Simulation summary

hybrid DFT (HSE06) gives monoclinic Sn2Al2O7 (C2/c, No. 15) a magnetic moment of 0.00 μB/formula unit.
DFT (LDA) gives L12 Fe3Ge a total spin moment of 6.47 μB/formula unit.
r²SCAN+rVV10 gives orthorhombic Al3SbAs2 (Imm2, No. 44) a net moment of 0.00 μB per formula unit.
r²SCAN+rVV10 gives orthorhombic Hg2Rh4B3 (Amm2, No. 38) a total spin moment per formula unit of 0.00 μB.
r²SCAN+rVV10 gives 4H-GaP a net moment per formula unit of 0.00 μB.
DFT (r2SCAN) predicts that cubic Mo7Ti (Im-3m, No. 229) has a net magnetic moment of 0.00 μB/formula unit.
r²SCAN+rVV10 predicts that trigonal InTlTeO6 (P321, No. 150) has a net moment per formula unit of 0.00 μB.
DFT (r2SCAN) predicts that rhombohedral Zn6Cu11La2 (R-3m, No. 166) has a net moment per formula unit of 0.00 μB.
DFT (r2SCAN) predicts that monoclinic Cu3Ru2 (C2/m, No. 12) has a net magnetic moment per formula unit of 0.00 μB.
r²SCANh predicts that Ga31SbAs8P24 (R3m) has a magnetic moment per formula unit of 0.00 μB.
r²SCAN+rVV10 predicts that trigonal SnPbSb2Te2 (P3m1, No. 156) has a magnetic moment per formula unit of 0.00 μB.
DFT (r2SCAN) gives monoclinic ZnMg5O6 (C2/m, No. 12) a net magnetic moment per formula unit of 0.00 μB.